Compound	Space group	Method	Remark	Energy of formation [eV per atom]	observed
monoclinic WO2	P21/c	r²SCAN	-	-2.10	formation enthalpy -570 kJ/mol (298 K)
monoclinic SrN3I	P21/m	BEEF-vdW	-	-0.67	-
tetragonal Mg4AuGa3	P4/mmm	r²SCAN	-	-0.24	-
monoclinic KRu(SO4)2	C2/m	r²SCAN	-	-1.50	-
Ti5ZnSn3	P63/mcm	r²SCAN	-	-0.42	-
orthorhombic Fe4NiAl3	Cmmm	HSE06	doubtful: it includes the strain energy of another functional's geometry	0.09	-
monoclinic Hf7Mo9Si8	Pm	r²SCAN	-	-0.66	-
ThSi2-type yttrium disilicide	-	r2SCAN+rVV10	-	-0.59	-
monoclinic Y6C2N	C2/m	r²SCAN	-	-0.69	-
trigonal AgCdZnTe3	P-3m1	r2SCAN+rVV10	-	-0.26	-
K3PdAu5	P-3m1	r²SCAN	-	-0.34	-
C12H6Br4	C2/c	r2SCAN+rVV10	-	0.07	-
monoclinic PdNi2BiIn6	Pm	PBEsol	-	-0.12	-
Ba3Sr2Ti5O15	C2/m	SCAN	-	-3.46	-
orthorhombic Er2OS2	Pnma	r²SCAN	-	-2.89	-
rhombohedral Au3Si2	R-3c	r²SCAN	-	0.15	-